DFT results

According to r2SCAN+rVV10, rhombohedral Ra$_{5}$Sb$_{4}$Te$_{3}$ (space group R$\bar{3}$m) has a total magnetic moment per formula unit of 0.00 μB.
According to r2SCAN+rVV10, delafossite CuRhO$_{2}$ has a total spin moment of 0.00 μB per formula unit.